First-principles data

[r2SCAN] Cu2TeSe (space group R3m): mean Cu Bader volume = 15.2 Å^3, mean Te Bader volume = 32.0 Å^3, mean Se Bader volume = 27.1 Å^3
[r2SCAN] AuPdTeO6 (space group C2/c, no. 15): mean Pd Bader volume = 11.1 Å^3, mean Au Bader volume = 17.9 Å^3, mean Te Bader volume = 9.1 Å^3, mean O Bader volume = 12.5 Å^3